{"formula": "copper antimony disulphide", "sg": "R3m", "xc": "SevenNet-l3i5 (machine-learned potential)", "volume of the conventional unit cell (hexagonal axes) [Å³]": 279.7, "number of atoms in the cell": 12}